Simulation summary

When the neutral S_{Se} defect (site 2 of 2) in monoclinic La4IrSe2S (P2/m, no. 10) (32-atom simulation cell, with respect to the elemental phases) is calculated with GGA-PBEsol, the ΔE_f is -0.26 eV.